First-principles data

DFT-PBEsol gives NbRhCoNi3 in R3m (remark: not the ground state) a total magnetic moment of 1.76 μB/formula unit.
DFT (r2SCAN) gives NaCuTi2O6 in Cmmm a total magnetic moment of 0.00 μB/formula unit.
DFT (r2SCAN) gives LiBeH3 in P-1 a total magnetic moment of 0.00 μB/formula unit.
DFT (r2SCAN) gives Cs2KAsF6 in Fm-3m a total magnetic moment of 0.00 μB/formula unit.
r2SCAN+U predicts that TlCrMo2O8 in P-3m1 has a total magnetic moment of 0.00 μB/formula unit.
r2SCAN+U gives Fe2GeO5 in Pnnm a total magnetic moment of 0.00 μB/formula unit.
DFT (r2SCAN) gives CaHg3 in P63/mmc a total magnetic moment of 0.00 μB/formula unit.
r2SCAN+D4 predicts that mercury telluride in P63/mmc has a total magnetic moment of 0.00 μB/formula unit.